formula, symmetry, functional, result, measured
Fe2LaGe2, I4/mmm, DFT (LDA), V/N 16.3 Å³/atom, -
SiO2, P6_222, DFT-r2SCAN, calculated energy band gap 6.29 eV, SiO2 (phase not stated): band gap 9.0 eV (indirect)
Ca2PtAg, P21/m, DFT-r2SCAN, stiffness coefficient c11 84.1 GPa; stiffness coefficient c12 46.1 GPa; stiffness coefficient c13 33.8 GPa; stiffness coefficient c22 87.0 GPa; stiffness coefficient c23 46.2 GPa; stiffness coefficient c33 66.0 GPa, -
Ta5B2P, I4/mcm, DFT-r2SCAN, unscreened Drude plasma energy 3.52 eV; energy of the lowest plasmon mode 22.95 eV; solar absorptance of an opaque sample 44 %; daylight transmittance of a 10 nm film 22 %; hyperbolic bandwidth 0.00 eV; mean imaginary dielectric constant ε₂ due to interband transitions at wavelengths of 800 to 2500 nm 41, -